Calculated properties

Formula	Symmetry	Method	Remark	Result
Cd4B6O13	I-43m, no. 217	r²SCAN	-	total spin moment 0.00 μB/formula unit
Ca3GeS4	Pmn21	HSE06	-	total spin moment 0.00 μB/formula unit
K3GdO3	C2/m, no. 12	PBE+U	other calculations of this phase find no net moment	M_tot per f.u. 7.0 μB
Cu2GaAlS4	I-4, no. 82	HSE06	-	total spin moment per formula unit 0.00 μB
ZrTaTc2	Fm-3m, no. 225	r²SCAN	-	net moment 0.00 μB/formula unit
Ti2FeIr2CoAl2	P-4m2, no. 115	r²SCAN	other calculations of this phase find no net moment	net magnetic moment 1.00 μB/formula unit
LaGdAl2O6	R32, no. 155	r²SCAN	the magnetic order is undecided	total magnetic moment per formula unit 7.0 μB
Bi2Sc3Hf4N6	P-3m1, no. 164	r²SCAN	-	magnetic moment per formula unit 0.00 μB